Simulation summary

silicon monotelluride (Cmc2$_{1}$, orthorhombic)
functional: rev-vdW-DF2
volume of the unit cell: 228.1 Å³
number of atoms in the cell: 8

RbK2YbV2O8 (P-3m1)
functional: r2SCAN
volume of the unit cell (Z = 1): 228.9 Å³
volume per atom: 16.35 Å³

InGaN2 (P-4m2)
functional: PBEsol
volume of the unit cell: 53.26 Å³
number of atoms in the cell: 4

Fe$_{3}$Ir$_{5}$ (P2/m, monoclinic)
functional: PBEsol
volume of the unit cell (8 atoms): 103.6 Å³

Tl$_{2}$Ge$_{2}$O$_{7}$ (P4$_{1}$2$_{1}$2, tetragonal)
functional: r2SCAN
volume of the unit cell (44 atoms): 570.7 Å³

EuCuO2 (R-3m)
functional: r2SCAN
volume of the unit cell (hexagonal axes, Z = 3): 196.7 Å³

TiNb2Pb (P42/mmc)
functional: HSE06
volume of the unit cell: 150.4 Å³
number of atoms in the cell: 8
volume per atom: 18.80 Å³

NiCu (Pmma, orthorhombic)
functional: r2SCAN
volume of the unit cell: 43.56 Å³
number of atoms in the cell: 4

Hf$_{3}$TaZn$_{2}$ (P4/mmm, tetragonal)
functional: r2SCAN
volume of the unit cell (6 atoms): 111.9 Å³
volume per atom: 18.65 Å³

Cd2B2O5 (P-1)
functional: HSE06
volume of the unit cell: 212.6 Å³
number of atoms in the cell: 18
volume per atom: 11.81 Å³

Ge2SbInSe5 (P3m1)
functional: rVV10
volume of the unit cell: 231.0 Å³
number of atoms in the cell: 9

CoP4 (P21/c)
functional: r2SCAN
volume of the unit cell (Z = 2): 144.4 Å³

Co$_{4}$P$_{4}$SeS$_{3}$ (R3, rhombohedral)
functional: PET-OMat-S+D3(BJ) (machine-learned potential)
volume of the unit cell (hexagonal axes): 471.0 Å³
number of formula units Z: 3
volume per atom: 13.08 Å³

Ag$_{2}$NiF$_{4}$ (Pbam, orthorhombic)
functional: HSE06
volume of the unit cell (14 atoms): 193.9 Å³

Ba$_{2}$HfZrO$_{6}$ (P4/mmm, tetragonal)
functional: PBE+D3(BJ)
volume of the unit cell: 147.5 Å³
number of formula units Z: 1
volume per atom: 14.75 Å³

Rb$_{2}$Pt (P6$_{3}$/mmc, hexagonal)
functional: r2SCAN
volume of the unit cell: 202.1 Å³
number of atoms in the cell: 6

K$_{2}$BaSnTe$_{4}$ (I-42m, tetragonal)
functional: r2SCAN+rVV10
volume of the unit cell: 588.6 Å³
number of atoms in the cell: 16

Tl$_{2}$LiIrCl$_{6}$ (I4/m, tetragonal)
functional: r2SCAN
volume of the unit cell: 476.9 Å³
number of atoms in the cell: 20

RhNiSb (P4/nmm, tetragonal)
functional: PET-OMat-S (machine-learned potential)
volume of the unit cell (6 atoms): 93.46 Å³

calcium scandate (Pnma, orthorhombic)
functional: r2SCAN
volume of the unit cell: 328.7 Å³
number of atoms in the cell: 28

MgSiSe3 (R-3)
functional: LDA
volume of the unit cell (hexagonal axes): 628.5 Å³
number of atoms in the cell: 30

Sr2ZrTiO6 (I4/m)
functional: SevenNet-0+D3(BJ) (machine-learned potential)
volume of the unit cell: 260.8 Å³
number of formula units Z: 2

WC-type molybdenum phosphide
functional: PET-MAD-S 1.6 (machine-learned potential)
volume of the unit cell: 28.85 Å³
number of formula units Z: 1

SnGeO$_{4}$ (P-42$_{1}$m, tetragonal)
functional: r2SCAN
volume of the unit cell: 128.4 Å³
number of formula units Z: 2